First-principles data

Crystal	Symmetry	System	Theory	Remark	Result
Fm-3m Pt(111) on Pmc21 InGaN2(010) [wurtzite (10-10)]	-	-	r2SCAN+rVV10	this method failed a lab check: work of separation	work per unit area to separate the interface into two free surfaces 2.74 J/m2
ordered WTe0.5Se1.5	P3m1	-	DFT-HSE06	-	computed VBM–CBM gap 1.29 eV
Y2Zr4Ga3N3	C2/c	-	DFT-r2SCAN	-	average Bader charge of Y 1.66 e; average Bader charge of Zr 1.55 e; average Bader charge of Ga -1.20 e; average Bader charge of N -1.96 e
Mg7HgCd24Te32(100) slab	Fmm2	-	DFT-r2SCAN	-	E_surf 0.29 J/m2
ordered HfFeIrAl0.5Ga0.5	P-4m2	1 + 1 superlattice	DFT-PBEsol	-	formation energy per atom -0.70 eV/atom
La5Ru3Ge2	I213	-	DFT-r2SCAN	-	L* 79; CIE a* 0.00; b* value 3; CIELAB chroma C* 3
LaBaO2Br	I4mm	on the lattice of LaPbO2Br	DFT-PBEsol	-	G_VRH 23.91 GPa; aggregate Young's modulus Y (VRH) 62.60 GPa; elastic modulus C11 116.5 GPa; elastic modulus C12 48.87 GPa; elastic modulus C13 32.66 GPa
NaLiLuSbS4	P2/m	-	DFT-PBEsol	-	volume per atom 20.6 Å^3/atom
Na4(AsO4)(OH)	Pnma	-	DFT-r2SCAN	-	∂E_g/∂p 53.5 meV/GPa; computed dE_g/d ln V -2.72 eV; computed logarithmic volume derivative of the minimum direct bandgap -2.81 eV; bulk modulus B 50.8 GPa
alpha-BaCu2S2(210) slab	-	-	DFT-r2SCAN	-	surface ionization potential 3.83 eV
SeF	P1	-	r2SCAN+rVV10	-	ΔE_hull 52 meV/atom; cohesive energy E_c 2.89 eV/atom; density ρ 3.84 g cm⁻³
ZnBe2Te3(110) slab	Cmc21	-	DFT-r2SCAN	-	E_surf 0.34 J/m2
Hf2Zn2Al	Cmmm	-	DFT-r2SCAN	-	V_zz(Hf) -18.9 ×10²¹ V/m²; asymmetry parameter of the electric field gradient at Hf 0.20; absolute value of eQV_zz/h at the hafnium nucleus 1540 MHz; highest-frequency Hf NQR line 329 MHz; V_zz(Zn) 3.85 ×10²¹ V/m²; asymmetry parameter of the electric field gradient at Zn 0.50
B2 HfRu	Pm-3m	(110) surface, ending in HfRu over HfRu	DFT-r2SCAN	-	E_surf 2.54 J/m2
RbMnF4·H2O	C2/c	-	PBEsol+DMFT at 600 K, paramagnetic	-	maximum instantaneous local moment along a single axis (DMFT) 3.97 Bohr magnetons; largest screened local moment along one axis from paramagnetic DMFT 3.92 Bohr magnetons; paramagnetic bandgap E_g calculated with DMFT 2.32 eV
Pd2InF8	C2/m	-	DFT (LDA)	-	volume per atom 12.4 Å^3/atom
MgRh3Ge7	R-3c	-	DFT-r2SCAN	-	real part of the dielectric function at 633 nm 6.5; absorptive part ε_2 of the complex permittivity for 633 nm light 25
Ag3CrH6	C2/m	-	DFT-PBEsol	-	formation energy per atom 0.26 eV/atom
Rh2GeSb	P21/m	-	DFT-r2SCAN	-	absolute value of eQV_zz/h at the antimony nucleus 167 MHz; highest-frequency Sb NQR line 44.4 MHz
Sr5In2Bi6	Pbam	-	r2SCAN+rVV10	-	DOS at E_F 0.16 per eV per atom
LiCdTeI	R3m	-	DFT-PBEsol	-	lowest zone-centre optic mode frequency (negative when imaginary) 28.61 1/cm; lattice thermal conductivity at 300 K, averaged over x, y and z 2.640 W m⁻¹ K⁻¹; κ_lat ⊥ c at 300 K 3.048 W m⁻¹ K⁻¹; c-axis κ_lat at 300 K 1.823 W m⁻¹ K⁻¹; directionally averaged lattice thermal conductivity at 300 K without isotope scattering 2.654 W m⁻¹ K⁻¹
Hf2C	P-31m	-	PET-OMat-S (machine-learned potential)	-	lowest zone-centre optic mode frequency (negative when imaginary) 97.42 1/cm
CsRb2At3	P-3m1	+0.5% biaxial strain in the (0001) plane	DFT-r2SCAN	-	lowest zone-centre optic mode frequency (negative when imaginary) 29.85 1/cm; one-third of the trace of the high-frequency dielectric tensor 2.885; isotropically averaged refractive index n(λ → ∞) 1.698; linear birefringence (e-ray index minus o-ray index) 0.002
Hg3TeI4	Cc	-	r2SCAN+rVV10	-	formation energy per atom -0.29 eV/atom